Computed values

When trigonal ScIn3Ga6O12N2 in P3m1 (temperature: 300) is calculated with Boltzmann equation in r²SCAN, the mean lattice thermal conductivity in r2SCAN at 300 K is 15.2 W/(m K), the lattice thermal conductivity in its worst direction at 300 K by the Boltzmann equation in r2SCAN is 11.32 W/(m K), the ratio of the best direction's lattice thermal conductivity to the worst's at 300 K by the Boltzmann equation in r2SCAN is 1.52, the mean width of the phonons, as a share of their frequency, at 300 K by the Boltzmann equation in r2SCAN is 1.67 % and the share of the lattice thermal conductivity that is tunnelling between modes at 300 K by the Boltzmann equation in r2SCAN is 2.61 %.